Mg3PbO (space group #221) was studied in isotropic Eliashberg theory in PBEsol, where its isotropic Eliashberg Tc equals 0.0 K.

In experiments on ZnS (P63mc), the band gap is 3.91 eV (2H, 2 K, gap at Gamma). wurtzite ZnS was studied in DFT (r2SCAN), where its calculated smallest direct gap equals 2.810 eV.

Within DFT (r2SCAN), YTaB4 (space group Cmmm) is found to have an integrated solar absorptance A_sol of an optically flat surface of 52 %, a localized surface plasmon resonance quality factor −ε1/ε2 at 633 nm of 0.00, a reflectance at 633 nm of 43 % and a visible light transmission (VLT) at 10 nm film thickness of 28 %.

LiPd2Si (space group #225) was studied in DFT (r2SCAN), where its theoretical density equals 8.00 g/cc, its atomisation energy per atom equals 4.29 eV atom⁻¹ and its N(EF) equals 0.38 per eV per atom.

Within HSE06@PBE, GeSi5 (space group #44) (at p = 6 GPa) is found to have a calculated band gap of 1.01 eV.

NiI4 (space group #12) was studied in r²SCAN+rVV10, where its magnetic moment equals 0.39 μ_B/atom.

Within r²SCAN+rVV10, AgZn2GaTe4 (space group Pmn21) is found to have a volume of 29.1 Å³/atom.

InAl2NAs2 (space group #119) (-1% isotropic strain within the (001) plane) was studied in DFT-PBEsol, where its min. optical phonon freq. at Γ (imag. as negative) equals 52.15 1/cm.

Within PBEsol, Si: silicon with 2 B and 1 N added, and 2 Si removed, in charge state −1, structure bc0c53 is found to have an energy referenced to the starting point of -1.64 eV.

CsAu (space group P63/mmc) was studied in r²SCAN+rVV10, where its shear modulus of elasticity equals 8.7 GPa and its elastic modulus (E) equals 23.2 GPa.

Within derived from perturbation theory for the dielectric response (r²SCAN), Cs2ZrSnTe4 (space group #13) is found to have a maximum principal-axis Born charge Z* for Zr of 7.05 e and a refractive index for light polarised along the slowest principal axis of 3.60.

(PCl3)(P4O9) (space group Cm) was studied in r²SCAN+D4, where its E_form equals -1.74 eV atom⁻¹.